DFT results

At the r2SCAN meta-GGA level, CaIr4In2Sn4 in I-42m shows an electric field gradient Vzz at Ca of 3.28 ×10²¹ V/m², a η of the EFG at Ca of 0.00, a Ca quadrupolar coupling constant CQ (absolute value) of 3.24 MHz, a highest NQR transition frequency for Ca of 0.694 MHz, an electric field gradient Vzz at In of -24.5 ×10²¹ V/m² and a η of the EFG at In of 0.63.